DFT results

When AgRbCsCl7 in I-4m2, no. 119 is calculated with DFT-r2SCAN (remark: doubtful: the cell and its end members may not have kept one structure), the formation energy referenced to the I4/mmm phases of Cs2AgCl7 and Rb2AgCl7 is 0.679 meV atom⁻¹.